Computed values

With r2SCAN+D4, we obtain for L12 CrPt3 a conventional cell volume of 58.80 Å³ and a number of atoms in the cell of 4.
Calculations on TiWS3Se (space group P3m1) with r2SCAN+D3(BJ) yield a volume of the conventional unit cell of 114.6 Å³ and a number of formula units Z of 1.
With PBEsol, we obtain for InGa3Sb4 (space group P-43m) a volume of the unit cell of 240.6 Å³ and a number of formula units Z of 1.
With HSE06, we obtain for Ag2CdSnTe4 (space group I-42m) a conventional cell volume of 545.4 Å³ and a number of atoms in the cell of 16.
Calculations on KFeHf2O6 (space group Pmmm) with PET-OMat-S (machine-learned potential) yield a unit cell volume (Z = 1) of 145.2 Å³.
With PET-OMat-S (machine-learned potential), we obtain for Hf3TiSi2Ge2 (space group Fmmm) a unit cell volume of 567.5 Å³ and a number of formula units Z of 4.
Calculations on CaMn2N2 (space group P-3m1) with r2SCAN yield a cell volume of 63.15 Å³ and a number of formula units Z of 1.
Calculations on Ag3ReBr6Cl2 (space group C2/m) with r2SCAN+rVV10 yield a volume of the conventional unit cell of 634.1 Å³ and a number of atoms in the cell of 24.
Calculations on MgGa3 (space group I4/mmm) with PBE yield a volume of the conventional unit cell (8 atoms) of 150.7 Å³.
With r2SCAN+U, we obtain for CrAsO4 (space group Pnma) a unit-cell volume (Z = 4) of 269.8 Å³.
With PET-OMat-S (machine-learned potential), we obtain for Mg2Pb3SSe4 (space group R3m) a cell volume (hexagonal axes, Z = 3) of 1001 Å³ and a volume per atom of 33.36 Å³.
Calculations on SrZn2O3 (space group Immm) with r2SCAN yield a volume of the conventional unit cell of 148.6 Å³ and a number of atoms in the cell of 12.